Simulation summary

Sc5Bi4Se [I4/mmm] by PBEsol with spin–orbit coupling → electron-phonon coupling strength 0.38, partial λ of the lowest three phonon branches relative to λ_tot 17 %, T_c 0.13 K, superconducting Tc from anisotropic theory 4.6 K, Tc (McMillan) 0.15 K, critical temperature T_c estimated with the Allen–Dynes equation 0.15 K
L12 InMg₃ [Pm3̄m] by r2SCAN → electron-phonon coupling strength 0.37, partial λ of the lowest three phonon branches relative to λ_tot 52 %, T_c 0.13 K, superconducting Tc from anisotropic theory 0.14 K, Tc (McMillan) 0.16 K, critical temperature T_c estimated with the Allen–Dynes equation 0.16 K; vs experiment: superconducting temperature 2.2 K (AuCu3 type)
Sc2TiN3 [I4/mmm] by r2SCAN → electron-phonon coupling strength 0.44, partial λ of the lowest three phonon branches relative to λ_tot 43 %, T_c 1.3 K, superconducting Tc from anisotropic theory 11 K, Tc (McMillan) 1.5 K, critical temperature T_c estimated with the Allen–Dynes equation 1.5 K
Zr2CuSb3 [P-4m2] by r2SCAN → electron-phonon coupling strength 0.37, partial λ of the lowest three phonon branches relative to λ_tot 31 %, T_c 0.13 K, superconducting Tc from anisotropic theory 0.12 K, Tc (McMillan) 0.15 K, critical temperature T_c estimated with the Allen–Dynes equation 0.15 K